DFT results

With the study of a defect (r²SCAN, along one configuration coordinate), we obtain for a N-for-O substitution (N$_\text{O}$) in Mo2 O8 Pt1 (#15) a room-temperature width of the acceptor's emission band of 0.49 eV and a defect's Huang-Rhys factor of 8.8.